First-principles data

1. PrScGe (I4/mmm, tetragonal): r2SCAN, from the optical spectrum plasma frequency of the conduction electrons 2.18 eV
2. NbTe4 (P4/mcc): r2SCAN+rVV10, from the optical spectrum plasma frequency of the conduction electrons 2.37 eV